Simulation summary

## In(HF2)F2 (C2/c)
r²SCAN + spin-orbit coupling results
valence spin splitting: 0.00 meV
valence spin splitting coefficient α: 0.00 eV Å
conduction spin splitting: 0.00 meV
conduction spin splitting coefficient α: 0.00 eV Å

## Ba12Cl5F19 (P-62m)
r²SCAN + spin-orbit coupling results
valence spin splitting: 0.00 meV
conduction spin splitting: 0.00 meV

## C10H16Cl2N4 (C2/c)
r²SCAN + spin-orbit coupling results
valence spin splitting: 0.00 meV
valence spin splitting coefficient α: 0.00 eV Å
conduction spin splitting: 0.00 meV
conduction spin splitting coefficient α: 0.00 eV Å

## Ca3SbP (Pnma)
r²SCAN + spin-orbit coupling results
valence spin splitting: 0.00 meV
valence spin splitting coefficient α: 0.00 eV Å
conduction spin splitting: 0.00 meV
conduction spin splitting coefficient α: 0.00 eV Å

## Rb2NaIn3Br6 (C2/m)
r²SCAN + spin-orbit coupling results
valence spin splitting: 0.00 meV
valence spin splitting coefficient α: 0.00 eV Å
conduction spin splitting: 0.00 meV
conduction spin splitting coefficient α: 0.00 eV Å

## Li4BeO3 (Cc)
r²SCAN + spin-orbit coupling results
valence spin splitting: 3 meV
conduction spin splitting: 0.00 meV

## Rb3AuCl2 (I4/mmm)
r²SCAN + spin-orbit coupling results
valence spin splitting: 0.00 meV
valence spin splitting coefficient α: 0.00 eV Å
conduction spin splitting: 0.00 meV
conduction spin splitting coefficient α: 0.00 eV Å

## C13H16O5 (C2)
r²SCAN + spin-orbit coupling results
valence spin splitting: 0.00 meV
conduction spin splitting: 0.00 meV

## C10H13Cl3S2Se (P-1)
r²SCAN + spin-orbit coupling results
valence spin splitting: 0.00 meV
valence spin splitting coefficient α: 0.00 eV Å
conduction spin splitting: 0.00 meV
conduction spin splitting coefficient α: 0.00 eV Å

## UO2Br2 (Pnma)
r²SCAN + spin-orbit coupling results
valence spin splitting: 0.00 meV
valence spin splitting coefficient α: 0.00 eV Å
conduction spin splitting: 0.00 meV
conduction spin splitting coefficient α: 0.00 eV Å

## KNaBe2F6 (C2/c)
r²SCAN + spin-orbit coupling results
valence spin splitting: 0.00 meV
valence spin splitting coefficient α: 0.00 eV Å
conduction spin splitting: 0.00 meV
conduction spin splitting coefficient α: 0.00 eV Å

## SrY2H8 (Immm)
r²SCAN + spin-orbit coupling results
valence spin splitting: 0.00 meV
valence spin splitting coefficient α: 0.00 eV Å
conduction spin splitting: 0.00 meV
conduction spin splitting coefficient α: 0.00 eV Å

## C6H7BrO4 (P2_1)
r²SCAN + spin-orbit coupling results
valence spin splitting: 20 meV
conduction spin splitting: 1 meV

## PtGeS (Pca2_1)
r²SCAN + spin-orbit coupling results
valence spin splitting: 32 meV
conduction spin splitting: 74 meV

## Tl2CeCl6 (P2_1/c)
r²SCAN + spin-orbit coupling results
valence spin splitting: 0.00 meV
valence spin splitting coefficient α: 0.00 eV Å
conduction spin splitting: 0.00 meV
conduction spin splitting coefficient α: 0.00 eV Å

## vacancy-ordered double perovskite Cs2TeBr6 (Fm-3m)
r²SCAN + spin-orbit coupling results
valence spin splitting: 0.00 meV
valence spin splitting coefficient α: 0.00 eV Å
conduction spin splitting: 0.00 meV
conduction spin splitting coefficient α: 0.00 eV Å

## NaAg2InBr6 (R3)
r²SCAN + spin-orbit coupling results
valence spin splitting: 9 meV
valence spin splitting coefficient α: 0.11 eV Å
conduction spin splitting: 0.00 meV

## CaPbSe2 (P4/mmm)
r²SCAN + spin-orbit coupling results
valence spin splitting: 0.00 meV
valence spin splitting coefficient α: 0.00 eV Å
conduction spin splitting: 0.00 meV
conduction spin splitting coefficient α: 0.00 eV Å

## K4MgH6 (P4/mnc)
r²SCAN + spin-orbit coupling results
valence spin splitting: 0.00 meV
valence spin splitting coefficient α: 0.00 eV Å
conduction spin splitting: 0.00 meV
conduction spin splitting coefficient α: 0.00 eV Å

## Tl4ScBr7 (C2/m)
r²SCAN + spin-orbit coupling results
valence spin splitting: 0.00 meV
valence spin splitting coefficient α: 0.00 eV Å
conduction spin splitting: 0.00 meV
conduction spin splitting coefficient α: 0.00 eV Å

## Sr5Sb4 (Cmce)
r²SCAN + spin-orbit coupling results
valence spin splitting: 0.00 meV
valence spin splitting coefficient α: 0.00 eV Å
conduction spin splitting: 0.00 meV
conduction spin splitting coefficient α: 0.00 eV Å

## Sr2AgO2F (R-3m)
r²SCAN + spin-orbit coupling results
valence spin splitting: 0.00 meV
valence spin splitting coefficient α: 0.00 eV Å
conduction spin splitting: 0.00 meV
conduction spin splitting coefficient α: 0.00 eV Å

## lead selenate (I4_1/a)
r²SCAN + spin-orbit coupling results
valence spin splitting: 0.00 meV
valence spin splitting coefficient α: 0.00 eV Å
conduction spin splitting: 0.00 meV
conduction spin splitting coefficient α: 0.00 eV Å

## Sr3Sc4O9 (R3)
r²SCAN + spin-orbit coupling results
valence spin splitting: 0.00 meV
conduction spin splitting: 0.00 meV

## Y4C7 (P2_1/c)
r²SCAN + spin-orbit coupling results
valence spin splitting: 0.00 meV
valence spin splitting coefficient α: 0.00 eV Å
conduction spin splitting: 0.00 meV
conduction spin splitting coefficient α: 0.00 eV Å

## C12H14AgN7O3 (C2/c)
r²SCAN + spin-orbit coupling results
valence spin splitting: 0.00 meV
valence spin splitting coefficient α: 0.00 eV Å
conduction spin splitting: 0.00 meV
conduction spin splitting coefficient α: 0.00 eV Å

## Sr2HgSbAs (Cmc2_1)
r²SCAN + spin-orbit coupling results
valence spin splitting: 13 meV
valence spin splitting coefficient α: 0.89 eV Å
conduction spin splitting: 27 meV
conduction spin splitting coefficient α: 1.0 eV Å

## barium magnesium pyrophosphate (P2_1/c)
r²SCAN + spin-orbit coupling results
valence spin splitting: 0.00 meV
valence spin splitting coefficient α: 0.00 eV Å
conduction spin splitting: 0.00 meV
conduction spin splitting coefficient α: 0.00 eV Å

## Li2LaAlO4 (I-42m)
r²SCAN + spin-orbit coupling results
valence spin splitting: 0.00 meV
conduction spin splitting: 0.00 meV

## zinc metatitanate (R-3c)
r²SCAN + spin-orbit coupling results
valence spin splitting: 0.00 meV
valence spin splitting coefficient α: 0.00 eV Å
conduction spin splitting: 0.00 meV
conduction spin splitting coefficient α: 0.00 eV Å

## C13H12ClN3O4 (C2/c)
r²SCAN + spin-orbit coupling results
valence spin splitting: 0.00 meV
valence spin splitting coefficient α: 0.00 eV Å
conduction spin splitting: 0.00 meV
conduction spin splitting coefficient α: 0.00 eV Å

## Cs2TlAg3Cl6 (P4/mmm)
r²SCAN + spin-orbit coupling results
valence spin splitting: 0.00 meV
valence spin splitting coefficient α: 0.00 eV Å
conduction spin splitting: 0.00 meV
conduction spin splitting coefficient α: 0.00 eV Å